Calculated properties

KGaSe2 [I4/mcm] was studied in r²SCAN+rVV10, where its density equals 4.33 g/cc and its atomisation energy per atom equals 3.45 eV/atom. Within r2SCAN meta-GGA, monoclinic ScSiBO₅ [C2/c] is found to have a density of 4.03 g/cc, a signed distance to the hull of all other phases (positive above) of 77 meV/atom and an atomisation energy per atom of 6.74 eV/atom. Within r2SCAN meta-GGA, triclinic Zn₄PdSr₅ [P1̄] is found to have a density of 4.39 g/cc, an atomisation energy per atom of 2.19 eV/atom and a DOS at the Fermi level of 0.66 per eV per atom. orthorhombic Au₃Cs₃Sb₂ [Cmcm] was studied in r2SCAN meta-GGA, where its density equals 6.29 g/cc and its signed distance to the hull of all other phases (positive above) equals -44 meV/atom. Within r2SCAN meta-GGA, rhombohedral YLi₉ [R3̄m] is found to have a density of 1.07 g/cc and an atomisation energy per atom of 1.79 eV/atom. In the lab, Ga2Ba3N4 (Pnna) shows a density of 6.148 g/cm³ (orthorhombic, calculated from X-ray cell). Within r2SCAN meta-GGA, orthorhombic Ga₂Ba₃N₄ [Pnna] is found to have a density of 6.15 g/cc, a signed distance to the hull of all other phases (positive above) of -21 meV/atom and an atomisation energy per atom of 4.16 eV/atom. Experimentally, Sb2O3 (phase not stated) has a cohesive energy of 4.0547 eV per atom (0 K). Experimentally, Sb2O3 (valentinite, Pccn) has a density of 5.79 g/cm³. Within r²SCAN+rVV10, orthorhombic Sb₂O₃ [Ama2] is found to have a density of 5.33 g/cc and an atomisation energy per atom of 4.24 eV/atom. YSnF7 [P21] was studied in r²SCAN+rVV10, where its density equals 4.36 g/cc, its signed distance to the hull of all other phases (positive above) equals 10 meV/atom and its atomisation energy per atom equals 5.10 eV/atom. Within r²SCAN+U, tetragonal Cr₂K₂NF₅ [P4/mmm] is found to have a density of 3.83 g/cc. Within r²SCAN+U, tetragonal CoNiKF₆ [P4₂/mmc] is found to have a density of 3.73 g/cc and a signed distance to the hull of all other phases (positive above) of 44 meV/atom. Within r²SCAN+U, tetragonal FeZnCs₂O₄ [I4̄] is found to have a density of 5.21 g/cc, a signed distance to the hull of all other phases (positive above) of 54 meV/atom and a DOS at the Fermi level of 0.06 per eV per atom. Within r²SCAN+rVV10, triclinic Ga₃P₃Se₂S₁₀ [P1] is found to have a density of 3.17 g/cc, a signed distance to the hull of all other phases (positive above) of 3 meV/atom and an atomisation energy per atom of 3.59 eV/atom. GeICl [P4mm] was studied in rev-vdW-DF2, where its density equals 3.90 g/cc. Within BEEF-vdW, hexagonal TcTiGe [P6̄2m] is found to have a density of 7.95 g/cc and a DOS at the Fermi level of 0.31 per eV per atom. elpasolite YNaCs₂F₆ [Fm3̄m] was studied in r2SCAN meta-GGA, where its density equals 4.44 g/cc, its signed distance to the hull of all other phases (positive above) equals -29 meV/atom and its atomisation energy per atom equals 4.79 eV/atom. hexagonal Cd₅Ti₄N₃ [P6₃/mmc] was studied in r2SCAN meta-GGA, where its density equals 7.52 g/cc, its signed distance to the hull of all other phases (positive above) equals 17 meV/atom, its atomisation energy per atom equals 4.23 eV/atom and its DOS at the Fermi level equals 0.35 per eV per atom. Measurements on CsBaBr3 (phase not stated) find a density of 3.8 g/cm³ (single crystal, Eu-doped). Within DFT (PBE), CsBaBr3 [Cmcm] is found to have a density of 3.73 g/cc and an atomisation energy per atom of 3.42 eV/atom. Experimentally, NbH2 (Fm-3m) has a cohesive energy of 4.13 eV per atom. fluorite-type NbH2 [Fm-3m] was studied in r2SCAN meta-GGA, where its density equals 6.71 g/cc, its signed distance to the hull of all other phases (positive above) equals -31 meV/atom, its atomisation energy per atom equals 3.97 eV/atom and its DOS at the Fermi level equals 0.31 per eV per atom. orthorhombic AlGaCu₂Ni₄ [Pmm2] was studied in r2SCAN meta-GGA, where its density equals 8.43 g/cc, its atomisation energy per atom equals 4.41 eV/atom and its DOS at the Fermi level equals 0.416 per eV per atom. Li4Cu3Ti2O9 [C2/m] was studied in r2SCAN meta-GGA, where its density equals 4.37 g/cc, its signed distance to the hull of all other phases (positive above) equals 78 meV/atom and its atomisation energy per atom equals 5.02 eV/atom. When LaBr3 (P63/m) is measured, the density is 5.06 g/cm³. Within r²SCAN+D4, LaBr3 [R-3] is found to have a density of 3.84 g/cc and a signed distance to the hull of all other phases (positive above) of 97 meV/atom. Within DFT (PBE), Th6Pd5Au3 [R3] is found to have a density of 12.60 g/cc, a signed distance to the hull of all other phases (positive above) of 4 meV/atom, an atomisation energy per atom of 5.44 eV/atom and a DOS at the Fermi level of 0.85 per eV per atom. SrTiTeO6 [P312] was studied in r²SCAN+rVV10, where its density equals 4.82 g/cc, its signed distance to the hull of all other phases (positive above) equals -38 meV/atom and its atomisation energy per atom equals 5.45 eV/atom. In the lab, Ag3Sb (Pmm2) shows a density of 9.75 g/cm³ (dyscrasite, calculated from X-ray cell). orthorhombic Ag₃Sb [Pmm2] was studied in r2SCAN meta-GGA, where its density equals 9.38 g/cc, its signed distance to the hull of all other phases (positive above) equals 115 meV/atom, its atomisation energy per atom equals 2.67 eV/atom and its DOS at the Fermi level equals 0.28 per eV per atom.